DFT results

formula  symmetry  method  result
AgTiVO₅  #2  r2SCAN meta-GGA  net magnetic moment 0.00 μB/formula unit
MgTi₂CoIr₂Al₂  #115  r2SCAN meta-GGA  magnetic moment 0.00 μB/formula unit
MnIF7  C2/m  r2SCAN meta-GGA  magnetic moment 0.00 μB per formula unit
hexagonal InGaO3  P63/mmc  HSE06 hybrid DFT  net magnetic moment 0.00 μB per formula unit
Sr3Ga2O6  R3  r2SCAN meta-GGA  total spin moment 0.00 μB per formula unit
YTaSb2O7  C2221  r2SCAN meta-GGA  total spin moment per formula unit 0.00 μB
Mg₆CoNi₂  #21  GGA-PBE  magnetic moment 0.00 μB/formula unit
LiMgGaF₆  #102  r2SCAN meta-GGA  total spin moment 0.00 μB per formula unit
Mn2SbAs  P-6m2  r2SCAN meta-GGA  total spin moment 7.47 μB/formula unit
ScIrGa  #62  GGA-PBE  total spin moment per formula unit 0.00 μB
TiFeCo  Imma  r2SCAN meta-GGA  total magnetic moment 2.7 μB/formula unit
Cs2As6Te  P1  r2SCAN+rVV10  total magnetic moment per formula unit 0.00 μB